First-principles data

With DFT (r2SCAN), we obtain for ZrNi₄P₂ (P4₂/mnm) a pressure derivative of the highest mode frequency of 3.9 cm-1/GPa, a mode gamma of the highest-energy phonon of 2.12, a lowest mode gamma of vibrations at 50 cm-1 or higher of 1.71 and a bulk modulus of elasticity of 211 GPa.
Calculations on Lu₅Re₂O₁₂ (C2/m) with r2SCAN shifted to the HSE06 gap yield a calculated absorption onset relative to the band gap of 0.03 eV and a maximum theoretical PV efficiency for a 0.5-micrometer-thick absorber (direct absorption only) of 15.5 %.
With SevenNet-l3i5+D3(BJ) (machine-learned potential), we obtain for BeZnGe₂As₄ (I4̄) (+1% uniaxial strain along [110], other dimensions held) a wavenumber of the lowest-lying optical phonon at the Brillouin zone centre (negative if imaginary) of 71.20 1/cm.
Calculations on GdOs2GeSi (I4mm) with DFT (r2SCAN) yield a V/N of 17.4 Å3/atom.
With r2SCAN+rVV10 with HSE06 band edges, we obtain for Te_Al in AuAlTe₂ (Ibam) (in the growth that favours it most) a formation energy (E_F = E_g/2) of 1.94 eV.
Calculations on Al_Hf in SrHfSi₃O₉ (P6̄c2) with r2SCAN with HSE06 band edges (remark: further charges may be stable) yield an acceptor level (0/−) above E_v of 1.85 eV and an acceptor level (0/−) below E_c of 4.69 eV.
Calculations on the amorphous SiO₂/IrLa interface with r2SCAN with HSE06 band edges (remark: a learned potential made the glass; doubtful) yield a p-type SBH of 6.13 eV.
Calculations on BaTm2O4 (Pnma) with DFT (r2SCAN) (remark: 4f levels left out) yield a calculated smallest direct gap of 3.84 eV.
With r2SCAN shifted to the HSE06 gap, we obtain for TaIrSi (F4̄3m) an absorption coefficient at 589 nm from direct transitions of 0.00 per μm and a maximum theoretical PV efficiency for a 0.5-micrometer-thick absorber (direct absorption only) of 10.0 %.
With r2SCAN+rVV10, we obtain for Tl₂PbGeCl₆ (C2/m) an energy above the ground-state hull of 65 meV per atom, an E_coh of 3.15 eV per atom, a density of 5.04 g cm⁻³ and a formation energy with SOC of -1.105 eV per atom.
With DFT (r2SCAN), we obtain for In₄GeS₄ (Pa3̄) (at 300 K) a 50% quantile of the κ_L-weighted phonon frequency distribution of 23 1/cm and a 90% quantile of the κ_L-weighted phonon frequency distribution of 44 1/cm.
Calculations on Sr5V3O13 (P63/m) with hybrid DFT (HSE06) yield an ε_∞ of 3.13, an index of refraction of 1.77, a birefringence of 0.022, a reflectance R (hν < E_g) of 0.077 and an optical polarizability of 32.3 Å³ per formula unit.
With r2SCANh, we obtain for Cu₃VO₄ (I4̄2m) a V/N of 11.5 Å3/atom.
With DFT (r2SCAN), we obtain for Ca₂Ru₃Ir₂B₄ (Fmmm) an average Bader volume per Ca atom of 12.7 Å^3, an average Bader volume per Ru atom of 17.7 Å^3, an average Bader volume per Ir atom of 18.6 Å^3 and an average Bader volume per B atom of 9.0 Å^3.
Calculations on phosphorus dissolved at low concentration in Cr₅Si₃ (I4/mcm) with DFT (r2SCAN) (remark: it replaces Si) yield an enthalpy of solution at saturation of 0.25 eV and a volume change of the host lattice of -1.5 Å³ per solute atom.
Calculations on Mg3CdTe4 (P-43m) (-1.5% uniaxial strain along [111]) with OFR2 yield an E_strain of 1.236 meV per atom and a uniaxial normal stress (compression negative) of -0.737 GPa.
With r2SCAN with HSE06 band edges, we obtain for a Pt₃Ga contact to GaN(0001̄) (remark: this method failed its lab check) an n-type SBH of 2.10 eV and a p-type SBH of 1.05 eV.
Calculations on AgCuIn4 (P4/mmm) with r2SCAN+SOC yield an average DOS within approximately ±0.4 eV of the Fermi level of 0.336 states/eV per atom.
Calculations on Cu₃TaTe₂Se₂ (F4̄3m) with hybrid DFT (HSE06) yield a calculated smallest direct gap of 2.28 eV and a calculated band gap including spin-orbit coupling of 1.89 eV.
Calculations on IrPt (R3̄m) with PET-OMAD-S (machine-learned potential) yield a V/N of 14.5 Å3/atom.
Calculations on Rb₃Dy₃US₈ (R3̄m) with r2SCAN+rVV10 yield a total moment (4f moments not included) of 0.00 μB per formula unit.
Calculations on TbRu2B2 (I4/mmm) (-1% uniaxial strain along [110]) with PET-OMat-S (machine-learned potential) yield a wavenumber of the lowest-lying optical phonon at the Brillouin zone centre (negative if imaginary) of 95.07 1/cm.
With DFT (r2SCAN), we obtain for Sr₂Mg₂In₃ (Cmcm) an elastic constant C11 of 48.9 GPa, an elastic constant C12 of 26.7 GPa, an elastic constant C13 of 28.3 GPa, an elastic constant C22 of 73.5 GPa, an elastic constant C23 of 16.2 GPa and an elastic constant C33 of 62.1 GPa.
With r2SCAN+rVV10, we obtain for C₃H₁₀Cl₂N₂Pt (Pbcm) a N 2p electron count per atom (filled states) of 3.8, a band center ε_2p − E_VBM of occupied N states of -7.38 eV, a H 1s electron count per atom (filled states) of 0.6, a band center ε_1s − E_VBM of occupied H states of -6.63 eV, a Pt 5d electron count per atom (filled states) of 8.6 and a band center ε_5d − E_VBM of occupied Pt states of -2.23 eV.
Calculations on CrP2O7 (P-1) with r2SCAN+U yield an electron m* (∥ b) of 1.5 m₀.
Calculations on SrMg₉Pd₃ (C2/m) with DFT (r2SCAN) yield a N_4d(E_F) of Sr in states/(eV·Sr atom) of 1.12 and a N_4d(E_F) of Pd in states/(eV·Pd atom) of 0.12.
With hybrid DFT (HSE06), we obtain for LaGeS₃ (P2₁/c) a calculated bandgap energy of 2.90 eV.
With DFT (r2SCAN), we obtain for the 193Ir Mössbauer spectrum of Hf₂RhIr (Cmcm) an Ir Mössbauer isomer shift with respect to iridium metal of 2.30 mm/s.
With r2SCAN+rVV10, we obtain for InI (Cmcm) a magnetic moment of 0.00 Bohr magnetons per atom.
Calculations on rock-salt LiI with r2SCAN+rVV10 yield an elastic constant C11 of 40.8 GPa, an elastic constant C12 of 13.6 GPa and an elastic constant C44 of 16.4 GPa. Measurements on it find a C11 of 29.07 GPa (NaCl type, single crystal, 295 K), a C12 of 14 GPa (rock salt, single crystal) and a C44 of 13.5 GPa (single crystal, 298 K).
Calculations on Ni₂Cu₃Al₅ (Cm) with DFT-LDA yield an average DOS within approximately ±0.4 eV of the Fermi level of 0.293 states/eV per atom.
Calculations on electrons in Mg3PtO2(BO3)2 (C2/m) with r2SCAN with spin–orbit coupling (remark: The electrons are so heavy that they may hop rather than move in bands, which the calculation assumes) yield a max. power factor/τ (T = 300 K) of 12 ×10¹⁰ W/(m K² s), a max. power factor/τ (T = 600 K) of 16 ×10¹⁰ W/(m K² s) and a max. power factor/τ (T = 900 K) of 17 ×10¹⁰ W/(m K² s).